Simulation summary

1. wurtzite-derived Mg2PN3 (100)/chalcopyrite CuAlTe2 (110) heterojunction: r²SCAN+rVV10 with HSE06 band edges valence offset (film less substrate) -0.76 eV, conduction offset (film less substrate) 2.28 eV
2. trigonal MgCl2 (0001)/rhombohedral LiRhO2 (0001) heterojunction: r²SCAN+rVV10 with HSE06 band edges valence offset (film less substrate) -5.09 eV, conduction offset (film less substrate) -1.47 eV
3. C2/c LiTa3O8(110) on P3121 GaAsO4(01-12): r²SCAN+rVV10 with HSE06 band edges valence offset (film less substrate) 0.67 eV, conduction offset (film less substrate) 0.26 eV
4. orthorhombic MgTe2O5 (110)/orthorhombic InVO4 (010) heterojunction: r²SCAN+rVV10 with HSE06 band edges valence offset (film less substrate) 1.87 eV, conduction offset (film less substrate) 0.497 eV